Simulation summary

With r²SCAN+rVV10, we obtain for Na12O5Cl2 (#139) a magnetic moment of 0.00 μB per formula unit.

Calculations on zinc-blende CdTe (#216) with r²SCANh yield a magnetic moment of 0.00 μB per formula unit.

With DFT-r2SCAN, we obtain for the sodium manganese indium sulfide NaMnInS3 (#63) a magnetic moment of 0.00 μB per formula unit.

With DFT-PBEsol, we obtain for GdMnRuSn2 (I-4m2) (remark: another spin order may be lower) a magnetic moment of 4.07 μB per formula unit.